Simulation summary

1. C₆H₁₀CuN₂O₆S (#2): r2SCAN+rVV10 energy above hull 202 meV/atom, cohesive energy 4.54 eV/atom, density 1.96 g/cm³
2. K₃Ag(SO₄)₂ (#164): r2SCAN energy above hull 19 meV/atom, cohesive energy 4.20 eV/atom, density 3.32 g/cm³
3. SrF3 (Cmcm): r2SCAN energy above hull 59 meV/atom, cohesive energy 4.24 eV/atom, density 4.18 g/cm³
4. Mg₃In₂I₈ (#12): r2SCAN+rVV10 energy above hull 65 meV/atom, cohesive energy 2.66 eV/atom, density 4.36 g/cm³, formation energy with spin-orbit coupling -0.924 eV/atom
5. PrNdZn₂Sb₂O₂ (#99): r2SCAN (remark: 4f levels left out) energy above hull 0.0 meV/atom, density 6.84 g/cm³, formation energy with spin-orbit coupling -1.832 eV/atom
6. Ce(SeO₃)₂ (#14): r2SCAN energy above hull 0.0 meV/atom, cohesive energy 4.68 eV/atom, density 4.90 g/cm³
7. C₁₁H₁₂Au₂Cl₈N₂ (#46): r2SCAN+rVV10 energy above hull 187 meV/atom, cohesive energy 4.26 eV/atom, density 2.85 g/cm³, formation energy with spin-orbit coupling -0.243 eV/atom
8. TlSrIO₆ (#149): r2SCAN energy above hull 8 meV/atom, cohesive energy 3.66 eV/atom, density 6.19 g/cm³, formation energy with spin-orbit coupling -1.178 eV/atom
9. Li₄PtCrO₆ (#5): r2SCAN energy above hull 36 meV/atom, cohesive energy 4.57 eV/atom, density 5.88 g/cm³, formation energy with spin-orbit coupling -1.868 eV/atom
10. C5H5ClCuN3O2 (P21/c): r2SCAN+rVV10 energy above hull 350 meV/atom, cohesive energy 4.65 eV/atom, density 2.19 g/cm³
11. Tl₂BaZnF₆ (#148): r2SCAN energy above hull 65 meV/atom, cohesive energy 4.04 eV/atom, density 6.65 g/cm³, formation energy with spin-orbit coupling -2.708 eV/atom
12. KCaCuCl₄ (#11): r2SCAN+rVV10 energy above hull 44 meV/atom, cohesive energy 3.81 eV/atom, density 2.78 g/cm³
13. C₁₀H₁₄Cl₆S₂Sb₂ (#14): r2SCAN+rVV10 energy above hull 60 meV/atom, cohesive energy 4.14 eV/atom, density 2.28 g/cm³, formation energy with spin-orbit coupling -0.330 eV/atom
14. C₅H₄INO (#14): r2SCAN+rVV10 energy above hull 331 meV/atom, cohesive energy 4.84 eV/atom, density 2.39 g/cm³, formation energy with spin-orbit coupling -0.090 eV/atom
15. La₂PdS₃ (#15): r2SCAN+rVV10 energy above hull 92 meV/atom, cohesive energy 5.71 eV/atom, density 5.29 g/cm³
16. CaCuAs₂O₇ (#14): r2SCAN energy above hull 18 meV/atom, cohesive energy 4.58 eV/atom, density 4.30 g/cm³
17. Li₃Sm₂YTe₆ (#12): r2SCAN+rVV10 (remark: 4f levels left out) energy above hull 1 meV/atom, density 5.60 g/cm³, formation energy with spin-orbit coupling -1.518 eV/atom
18. Np₂H₂Br₃Cl (#156): r2SCAN+rVV10 energy above hull 0.0 meV/atom, cohesive energy 4.17 eV/atom, density 6.74 g/cm³, formation energy with spin-orbit coupling -1.580 eV/atom
19. CuFeBr₂Cl₂ (#5): r2SCAN+U+rVV10 energy above hull 92 meV/atom, density 3.76 g/cm³
20. RbMnW2O8 (C2/m): r2SCAN+U energy above hull 58 meV/atom, density 4.98 g/cm³
21. La₃Si₆N₁₁ (#100): r2SCAN energy above hull 0.0 meV/atom, cohesive energy 6.15 eV/atom, density 4.87 g/cm³
22. Na3Cr2NpSe6 (C2/m): r2SCAN energy above hull 35 meV/atom, cohesive energy 3.78 eV/atom, density 5.38 g/cm³, formation energy with spin-orbit coupling -1.286 eV/atom
23. K2SrUSe4 (P2/m): r2SCAN+rVV10 energy above hull 7 meV/atom, cohesive energy 4.37 eV/atom, density 4.84 g/cm³
24. Ba₄OI₆ (#186): r2SCAN+rVV10 energy above hull 0.0 meV/atom, cohesive energy 4.17 eV/atom, density 5.10 g/cm³, formation energy with spin-orbit coupling -2.294 eV/atom